First-principles data

LaCuPb in P6_3mc / PET-OMAD-S (machine-learned potential) / cell volume V (Z = 2) 146.2 Å³
C1b NiMnSb / CHGNet 0.3.0 (machine-learned potential) / cell volume V 207.7 Å³ / number of formula units Z 4
Y5Sc4Ga4 in I4/m / r²SCAN / cell volume V (26 atoms) 639.6 Å³
BaZnOS in P3m1 / LC-ωPBE / cell volume V (Z = 1) 84.21 Å³